compound	symmetry	theory	total spin moment per formula unit [μB]
LiAg<sub>5</sub>Cd<sub>4</sub>	P-1, #2	r2SCAN	0.00